Simulation summary

[r2SCAN+rVV10] K2Sc4SnS8 in C2/m: magnetic moment per atom = 0.0 Bohr magnetons per atom
[r2SCAN] NiMg2Ca8 in C2/m: magnetic moment per atom = 0.0 Bohr magnetons per atom
[r2SCAN] V2Si4O13 in P1: magnetic moment per atom = 0.0 Bohr magnetons per atom
[r2SCAN+U+rVV10] VTl2LiBr6 in P-1: magnetic moment per atom = 0.0 Bohr magnetons per atom
[r2SCAN+rVV10] SnCaTe2 in C2/c: magnetic moment per atom = 0.0 Bohr magnetons per atom
[r2SCAN+U+rVV10] CsCoCrCl6 in C2: magnetic moment per atom = 0.0 Bohr magnetons per atom
[r2SCAN] CuLu3SiSe7 in P63: magnetic moment per atom = 0.0 Bohr magnetons per atom
[r2SCAN+rVV10] In2Bi2Se5 in P-3m1: magnetic moment per atom = 0.0 Bohr magnetons per atom